Computed values

Q: What does vdW-DF-cx give for AsF5Tl2 (Fmm2, orthorhombic)?
A: The net magnetization is 0.00 Bohr magnetons per atom.

Task: estimate the r2SCANh result for α-AgF2 (Pbca).
Answer: net magnetization 0.00 Bohr magnetons per atom

Task: estimate the r2SCAN+rVV10 result for Cl6NbO2W (Imm2, orthorhombic) (remark: the magnetic order is undecided).
Answer: net magnetization 0.10 Bohr magnetons per atom

Task: estimate the r2SCAN+rVV10 result for F6HgZn2 (P-31m, trigonal).
Answer: net magnetization 0.00 Bohr magnetons per atom

Q: What does r²SCAN give for Bi2CdMg4Pb (R3m, rhombohedral)?
A: The net magnetization is 0.00 Bohr magnetons per atom.

Task: estimate the r²SCAN result for Cu3NbS4 (I-42m).
Answer: net magnetization 0.00 Bohr magnetons per atom

Task: estimate the r2SCAN+D4 result for sulfuryl fluoride (SO2F2) (P41212, tetragonal).
Answer: net magnetization 0.00 Bohr magnetons per atom

Task: estimate the r2SCAN+U result for Ca6Fe17O32 (Cm, monoclinic) (remark: the magnetic order is undecided).
Answer: net magnetization 0.44 Bohr magnetons per atom

Q: What does r2SCAN+rVV10 give for K4BeP2 (R-3m)?
A: The net magnetization is 0.00 Bohr magnetons per atom.

Q: What does r²SCAN give for RuO(PO4) (C2/c)?
A: The net magnetization is 0.00 Bohr magnetons per atom.

Q: What does r²SCAN give for NiH (Fm-3m)?
A: The net magnetization is 0.00 Bohr magnetons per atom.

Q: What does r2SCANh give for FrSbSr (P4/nmm, tetragonal)?
A: The net magnetization is 0.00 Bohr magnetons per atom.

Q: What does r2SCAN+rVV10 give for NaLiTe (P63/mmc)?
A: The net magnetization is 0.00 Bohr magnetons per atom.

Q: What does GGA-PBE give for MgPt4In4 (R-3m)?
A: The net magnetization is 0.00 Bohr magnetons per atom.

Task: estimate the GGA-PBE result for ScCoGa5 (P4/mmm).
Answer: net magnetization 0.00 Bohr magnetons per atom

Q: What does r²SCAN give for HgK2Pb (Cmcm, orthorhombic)?
A: The net magnetization is 0.00 Bohr magnetons per atom.